First-principles data

half-Heusler LaPtBi [F-43m] was studied in PBE, where its cell volume V (12 atoms) equals 338.9 Å³.
Within PET-OMAD-S (machine-learned potential), PNO [Cc, no. 9] is found to have a cell volume V of 153.1 Å³, a number of atoms in the cell of 12 and a volume per atom of 12.76 Å³.
Within SevenNet-l3i5 (machine-learned potential), beta-quartz GeO2 is found to have a cell volume V of 151.0 Å³ and a number of atoms in the cell of 9.
Within r2SCAN+rVV10, SrMg3Ag2 [P6/mmm, no. 191] is found to have a cell volume V (18 atoms) of 429.1 Å³ and a volume per atom of 23.84 Å³.
YB6 [Pm-3m, no. 221] was studied in r2SCAN, where its cell volume V (7 atoms) equals 68.39 Å³.
Within r2SCAN, NaMgBr2Cl [Cmcm, no. 63] is found to have a cell volume V of 483.2 Å³ and a number of formula units Z of 4.
Y2ScInN4 [Pmmm] was studied in PBEsol, where its cell volume V equals 105.3 Å³ and its number of formula units Z equals 1.
Mg2Zn2STe3 [Pmm2, no. 25] was studied in LDA, where its cell volume V equals 220.5 Å³ and its number of formula units Z equals 1.
1T-HfTe2 was studied in r2SCANh, where its cell volume V equals 97.62 Å³ and its number of atoms in the cell equals 3.
Within r2SCAN, Ti2Ru3Ga [P-3m1, no. 164] is found to have a cell volume V of 168.7 Å³ and a number of formula units Z of 2.
Within r2SCAN+rVV10, Cs6SF4 [Cmcm] is found to have a cell volume V of 1316 Å³, a number of formula units Z of 4 and a volume per atom of 29.92 Å³.
Within PBE, Y3Ni4Si4 [Immm, no. 71] is found to have a cell volume V (22 atoms) of 352.2 Å³.